Simulation summary

Formula & Symmetry & Method & Vibrational free energy (50 K) [meV/atom] & Vibrational free energy (100 K) [meV/atom] & Vibrational free energy (200 K) [meV/atom] & Vibrational free energy (298 K) [meV/atom] & Vibrational free energy (600 K) [meV/atom] & Vibrational free energy (1000 K) [meV/atom] \\
\hline
Sr$_{2}$P$_{2}$S$_{6}$ & P2$_{1}$/c, No. 14 & r²SCAN & 45 & 42 & 25 & 0.0 & -119 & -333 \\
Cu2Si2As3P & C2 & r²SCAN & 40 & 37 & 21 & -5 & -125 & -343 \\
CrAsTe & P2$_{1}$3, No. 198 & r²SCAN & 31 & 27 & 9 & -20 & -153 & -388 \\
TeSe$_{2}$ & C2, No. 5 & r²SCAN+rVV10 & 20 & 12 & -16 & -56 & -224 & -506 \\
LaSb$_{5}$O$_{12}$ & R$\bar{3}$m, No. 166 & r²SCAN & 67 & 66 & 56 & 39 & -48 & -219 \\
CuPdF$_{4}$ & P2$_{1}$/c, No. 14 & r²SCAN+rVV10 & 51 & 48 & 34 & 12 & -96 & -295 \\
AgCrSnS$_{4}$ & Imma, No. 74 & r²SCAN & 39 & 36 & 20 & -6 & -126 & -344 \\
Li$_{2}$PdO$_{2}$ & Immm, No. 71 & r²SCAN & 70 & 69 & 62 & 48 & -30 & -188 \\